{"compound": "orthorhombic Ba2RhIrN2", "space_group": "Pmmm, orthorhombic", "method": "r²SCAN", "NN Ir–N separation [Å]": 1.88, "NN Rh–N separation [Å]": 1.91, "NN Ba–N separation [Å]": 2.85}
{"compound": "Zr5Au3", "space_group": "P63/mcm", "method": "r²SCAN", "Zr–Zr nearest-neighbor distance [Å]": 2.67, "NN Zr–Au separation [Å]": 2.92}
{"compound": "monoclinic C2H4Li2N2O6S", "space_group": "P21/c, monoclinic", "method": "r2SCAN+rVV10", "NN O–H separation [Å]": 0.97, "NN C–O separation [Å]": 1.23, "NN C–N separation [Å]": 1.33, "NN O–S separation [Å]": 1.45, "NN Li–O separation [Å]": 1.95}
{"compound": "orthorhombic Ta3FeB7", "space_group": "Cmcm, orthorhombic", "method": "r²SCAN", "B–B nearest-neighbor distance [Å]": 1.70, "NN Fe–B separation [Å]": 2.14, "NN Ta–B separation [Å]": 2.37}